DFT results

r²SCAN run on Li2ScZr4Se8 [C2/m] finished: unit cell volume = 636.6 Å³, number of formula units Z = 2, volume per atom = 21.22 Å³
LAK run on PtTe [R3̄m] finished: unit cell volume (hexagonal axes, Z = 6) = 308.0 Å³
r²SCAN run on W₂Fe₃Si [P6₃/mmc] finished: unit cell volume (Z = 2) = 151.7 Å³, volume per atom = 12.64 Å³
r²SCAN run on PtSnSe [Pca2₁] finished: unit cell volume = 252.1 Å³, number of formula units Z = 4
GGA-PBE run on Si2GeC [P-4m2] finished: unit cell volume = 61.33 Å³, number of atoms in the cell = 4
PET-OMat-S (machine-learned potential) run on VTaO4 [Pnc2] finished: unit cell volume (Z = 2) = 136.8 Å³
GGA-PBE run on Na₄NBr [P6̄m2] finished: unit cell volume (Z = 1) = 138.0 Å³
GGA-PBEsol run on Rh₆CoNiAl₈ [I4/mmm] finished: unit cell volume = 407.8 Å³, number of atoms in the cell = 32
PET-OMat-S (machine-learned potential) run on Fe5NiGa2 [I4/mmm] finished: unit cell volume = 193.2 Å³, number of formula units Z = 2
r²SCAN run on Y₄Si₂O₇S₃ [I4₁/amd] finished: unit cell volume = 1859 Å³, number of atoms in the cell = 128, volume per atom = 14.52 Å³
GGA-PBE run on Mn₂RhCoAs₂ [Pm] finished: unit cell volume = 249.7 Å³, number of formula units Z = 3
GGA-PBEsol run on Au₆CdZrS₆ [R3] finished: unit cell volume (hexagonal axes, 42 atoms) = 979.5 Å³, volume per atom = 23.32 Å³
PET-OMAD-S+D3(BJ) (machine-learned potential) run on InGa₃Sb₄ [Amm2] finished: unit cell volume = 463.0 Å³, number of formula units Z = 2
PET-OMAD-S (machine-learned potential) run on Cs2AuInI6 [P4/mmm] finished: unit cell volume = 395.9 Å³, number of atoms in the cell = 10, volume per atom = 39.59 Å³
HSE06+D3 run on YHSeS [Pm] finished: unit cell volume (Z = 2) = 186.7 Å³
r2SCAN+rVV10 run on TlSbO₃ [P6₃22] finished: unit cell volume (20 atoms) = 344.2 Å³